[PBEsol, harmonic] pyrite-type zinc diselenide (#205): lowest optical phonon at Γ (negative if imaginary) by PBEsol = 56 cm⁻¹, highest phonon at Γ without the LO shift by PBEsol = 262 cm⁻¹, lowest phonon among the waves that double the cell (negative if imaginary) by PBEsol = 51 cm⁻¹, most imaginary phonon (negative, or 0 if there is none) by PBEsol = 0 cm⁻¹, top of the phonon spectrum by PBEsol = 262 cm⁻¹, mean phonon frequency by PBEsol = 133 cm⁻¹